- wolframite-type MgWO4 in P2/c: r²SCAN+rVV10 unit cell volume 129.8 Å³, number of formula units Z 2